Simulation summary

Ti₆PtZn in Pm3̄, #200 was studied in r²SCAN, where its volume dependence of the magnetic moment, ∂ln m/∂ln V equals 2.92 and its incompressibility K equals 138 GPa.
Within r²SCAN+rVV10, LaScAs in P4/nmm, #129 is found to have a volume dependence of the magnetic moment, ∂ln m/∂ln V of 0.09.